| Compound | Symmetry | Method | Volume per atom [Å^3/atom] |
|---|---|---|---|
| RhMgBa2 | R3m | SCAN | 39.7 |